HSE06 predicts that Cs2AuIrCl6 (#225) has a unit-cell volume (40 atoms) of 1078 Å³ and a volume per atom of 26.94 Å³.
r2SCAN predicts that half-Heusler HfIrAs has a conventional cell volume (12 atoms) of 226.8 Å³.
r2SCAN predicts that FePtNi4 (P2/m) has a unit cell volume of 70.10 Å³ and a number of atoms in the cell of 6.
PET-MAD-S 1.6+D3(BJ) (machine-learned potential) predicts that SrY2Se4 (#10) has a conventional cell volume of 208.1 Å³ and a number of atoms in the cell of 7.
r2SCAN gives Ba2AlGe2 (#131) a unit-cell volume of 290.8 Å³ and a number of formula units Z of 2.
r2SCAN predicts that Zr3NbC2N2 (P-6m2) has a volume of the unit cell (8 atoms) of 96.55 Å³ and a volume per atom of 12.07 Å³.
PBE gives A15 Nb3Si (#223) a conventional cell volume (8 atoms) of 133.5 Å³.
r2SCAN gives MgNiGe2O6 (#15) a cell volume (Z = 4) of 430.8 Å³ and a volume per atom of 10.77 Å³.
CHGNet 0.3.0 (machine-learned potential) gives rock-salt ScN a conventional cell volume (Z = 4) of 92.51 Å³.
MACE-MPA-0 (machine-learned potential) gives TlInI2 (P4/mmm) a unit cell volume of 156.6 Å³ and a number of formula units Z of 1.
rVV10 predicts that Ca2Bi2Te5 (#164) has a unit cell volume (9 atoms) of 327.1 Å³.
PBEsol predicts that L12 PtCu3 has a conventional cell volume of 49.32 Å³, a number of atoms in the cell of 4 and a volume per atom of 12.33 Å³.